Computed values

r2SCAN predicts that VSnO2 (R-3m) has a unit-cell volume (hexagonal axes) of 162.9 Å³ and a number of atoms in the cell of 12.
PBEsol predicts that Sn2SiGe3 (P3m1) has a unit-cell volume of 156.6 Å³ and a number of atoms in the cell of 6.
r2SCAN gives BaPF (P222_1) a unit-cell volume of 302.4 Å³ and a number of atoms in the cell of 12.
PET-OMat-S (machine-learned potential) gives KSrAl7Ge (P4mm) a unit-cell volume of 225.0 Å³, a number of formula units Z of 1 and a volume per atom of 22.50 Å³.
HSE06 gives Al2HfO5 (Cmcm) a unit-cell volume (32 atoms) of 353.5 Å³ and a volume per atom of 11.05 Å³.
HSE06 predicts that Ag2BiSbSe4 (Imma) has a unit-cell volume of 782.2 Å³ and a number of atoms in the cell of 32.
PBEsol gives Au6Sn3Bi (Cmc21) a unit-cell volume (Z = 4) of 890.5 Å³ and a volume per atom of 22.26 Å³.
PBEsol predicts that Sc2Au3Zn (P-3m1) has a unit-cell volume (6 atoms) of 106.3 Å³ and a volume per atom of 17.71 Å³.
r²SCAN+U predicts that FePaGe2O8 (I-4m2) has a unit-cell volume of 291.8 Å³, a number of formula units Z of 2 and a volume per atom of 12.16 Å³.
GFN1-xTB (tight binding) gives NbSi3C2Ge2 (Amm2) (remark: doubtful: it relaxed to a cell whose proportions differ from the given one's by over 8%) a unit-cell volume (Z = 2) of 261.0 Å³.
PBEsol gives Nb3Pd (Pm-3n) a unit-cell volume (8 atoms) of 134.8 Å³.
PBE0 gives Ga5P2AsBi2 (C2) a unit-cell volume (Z = 2) of 496.2 Å³.
r2SCAN predicts that Ba2Sr3Rh9P7 (P-6) has a unit-cell volume of 413.5 Å³ and a number of formula units Z of 1.
r2SCAN gives CaCu2Zn9 (I4_1/amd) a unit-cell volume (48 atoms) of 721.9 Å³.
MACE-MPA-0 (machine-learned potential) predicts that Pd2Pt3Ni2 (Fmm2) has a unit-cell volume of 400.9 Å³ and a number of formula units Z of 4.
HISS gives GdIr3Pt2 (Cmmm) a unit-cell volume of 207.0 Å³, a number of atoms in the cell of 12 and a volume per atom of 17.25 Å³.